DFT results

Within r2SCAN+rVV10, TiHfSSe₃ (P3m1) (at 1 GPa) is found to have an average DOS within approximately ±0.2 eV of the Fermi level of 0.104 states/eV per atom. Ti4Rh5Cu (P4/mmm) was studied in r²SCAN, where its EFG Vzz (Cu) equals 2.88 ×10²¹ V/m², its Cu quadrupolar asymmetry parameter ηQ equals 0.00, its magnitude of e²qQ/h at the Cu site equals 15.3 MHz and its maximum copper nuclear quadrupole resonance (NQR) frequency equals 7.67 MHz. Within HSE06, corrected for spin-orbit coupling, ilmenite NaBiO₃ (R3̄) is found to have a calculated minimum direct energy gap of 2.88 eV. Within HSE06, Ba₃SrC₈ (C2) is found to have a lowest optical phonon frequency at Γ (imaginary shown as negative) of 46.32 1/cm. Rb4Pa3PuS12 (Im-3m) was studied in r2SCAN+rVV10, where its dNN(Pu–S) equals 2.60 Å, its dNN(Pa–S) equals 2.61 Å and its dNN(Rb–S) equals 3.69 Å. GaBP₂ (R3m) (biaxially strained by +1.5% in the (101̄0) plane) was studied in HSE06, where its calculated electronic band gap equals 1.01 eV. A P vacancy in Ga₄AsP₃ (P4̄3m) was studied in r2SCAN with HSE06 band edges, where its zero-phonon energy for electron capture at a centre of charge +1 equals 1.00 eV, its Franck–Condon relaxation energy on electron trapping by the +1 charge state equals 0.40 eV, its average phonon energy for electron capture in charge state +1 equals 15 meV, its lower limit of the Huang-Rhys parameter for electron capture at q = +1 equals 26.8, its configuration-coordinate crossing-point barrier for electron capture by the +1 charge state equals 0.22 eV and its luminescence peak if a centre of charge +1 captures an electron radiatively equals 0.60 eV. Within r²SCAN, SrRh₂O₄ (Pmmn) is found to have a shear modulus of 51.9 GPa, an E of 138 GPa, a Poisson's coefficient ν of 0.33, a density ρ of 6.33 g cm⁻³, a B of 135 GPa and a universal anisotropy factor AU of 1.0. Electron carriers in Mg₂AsPO₇ (Cm) was studied in HSE06+SOC, where its S at carrier concentration 1e+18 cm⁻³ and T = 600 K equals -491 μV K⁻¹, its S at carrier concentration 1e+19 cm⁻³ and T = 600 K equals -296 μV K⁻¹ and its S at carrier concentration 1e+20 cm⁻³ and T = 600 K equals -123 μV K⁻¹. Within r²SCAN, a neutral Ta vacancy in double perovskite Ba2ScTaO6 (Fm-3m) (Ta-rich) is found to have a formation energy before relaxation of 20.13 eV and a net magnetic moment change Δμ of 1 Bohr magnetons. Within r2SCAN+rVV10, YTe₂Se (Cmcm) is found to have an Y 4d PDOS per atom integrated over occupied states of 1.8, a Te 5s PDOS per atom integrated over occupied states of 1.9, a tellurium 5s band centre (filled states only, Fermi level at zero) of -11.54 eV, a Te 5p PDOS per atom integrated over occupied states of 4.1, a tellurium 5p band centre (filled states only, Fermi level at zero) of -3.36 eV and a Se 4p PDOS per atom integrated over occupied states of 4.7. Ni7Pd2 (P-31m) was studied in MACE-MPA-0 (machine-learned potential), where its elastic stiffness c44 equals 73.68 GPa, its Poisson's ratio (Voigt–Reuss–Hill average) equals 0.318, its longitudinal acoustic velocity (polycrystalline average) equals 5.617 km/s, its aggregate shear-wave velocity VS equals 2.904 km/s and its Debye temperature from elastic wave velocities equals 422.0 K. Within PBEsol, In₂C₃N₆ (R32) is found to have an effective mass of electrons of 1.43 m_0. Within CCSD(T) embedded in RPA+, Niᵢ migration in bixbyite Y₂O₃ (q=0) (remark: this method missed its lab check) is found to have a 3D migration barrier of 1.58 eV. In(OH)3 (R-3) was studied in r²SCAN, where its cell length a equals 11.324 Å and its c-axis lattice parameter equals 6.859 Å. Sr2CaMoN4 (Pmn21) was studied in r²SCAN (remark: elastically unstable), where its 11 component of the elastic stiffness tensor in Voigt notation equals 112 GPa, its 12 component of the elastic stiffness tensor in Voigt notation equals 77.5 GPa, its 13 component of the elastic stiffness tensor in Voigt notation equals 59.5 GPa, its 22 component of the elastic stiffness tensor in Voigt notation equals 129 GPa, its 23 component of the elastic stiffness tensor in Voigt notation equals 74.2 GPa and its 33 component of the elastic stiffness tensor in Voigt notation equals 78.1 GPa. Within r²SCAN, SrMo2O7 (P21/c) is found to have a shear modulus of 17 GPa and an E of 40 GPa. Within r2SCAN+D4, a substitutional I impurity at the Se site (site 3 of 4) in MgZn₂SSe₂ (Cm) (substituted fraction x = 1/8) is found to have a calculated widest gap in the density of states around EF of 2.357 eV and a calculated HOMO-LUMO energy gap ΔEHL of 0.000 eV. Within r2SCAN+rVV10, Ba6Bi3As (P21/c) is found to have an effective mass of electrons of 0.20 m_0. Within r²SCAN, K₂HAsO₄·6H₂O (Cc) is found to have a Froehlich coupling parameter of the electron polaron of 3.92, a binding energy of the electron polaron of 189 meV, an electron polaron effective mass of 1.4 m_0 and a mean energy of the longitudinal polar phonons of 46 meV. CsCl-type CuSc was studied in MACE-MPA-0 (machine-learned potential), where its ΔHf equals -0.28 eV per atom. Within r2SCAN+rVV10, F-43m CuCl(100) on C2221 Y3TaO7(010) is found to have a W_sep of 1.05 J m-2, a closest atomic contact across the interface of 1.87 Å and an interface dipole potential of 1.31 eV. Mo₂CoIr₅ (Amm2) was studied in r²SCAN, where its ΔHf equals -0.29 eV per atom. Within HSE06, LaBr₂F (P6₃/mmc) is found to have a calculated minimum direct energy gap of 5.11 eV and a calculated E_gap with SO coupling of 4.98 eV.